CsLuBiF$_{7}$ in Cmcm by r2SCAN → net magnetic moment 0.00 μB/formula unit
Hf$_{2}$MnNi$_{2}$ in Immm by N12 (remark: doubtful: it relaxed to a cell whose proportions differ from the given one's by over 8%; another spin order may be lower) → total spin moment per formula unit 1.75 μB
Ta$_{4}$WOsTe$_{2}$ in P4mm by r2SCAN+rVV10 (remark: the magnetic order is undecided) → net magnetic moment 0.19 μB/formula unit
Gd$_{2}$W$_{2}$O$_{9}$ in P2$_{1}$/c by r2SCAN → net magnetic moment 0.00 μB/formula unit
AuGaZrO$_{4}$ in P$\bar{1}$ by r2SCAN → total magnetic moment 0.00 μB/formula unit
Ruddlesden-Popper Sr$_{2}$MoO$_{4}$ by HSE06 → magnetic moment 0.00 μB/formula unit
Ba$_{2}$BiF in I$\bar{4}$2d by r2SCAN → total spin moment per formula unit 0.00 μB
LuZrO$_{3}$F in R3m by r2SCAN → net magnetic moment 0.00 μB per formula unit
Co2NiCu in P-6m2 by LDA (remark: another spin order may be lower) → net magnetic moment 3.87 μB/formula unit
Zn$_{2}$As$_{3}$Br in C2/c by HSE06 → magnetic moment 0.00 μB per formula unit
NaSr2Ge2 in P4/mbm by r2SCAN → total spin moment per formula unit 0.00 μB
Mn2PBr in P3m1 by optB88-vdW → net magnetic moment 0.16 μB/formula unit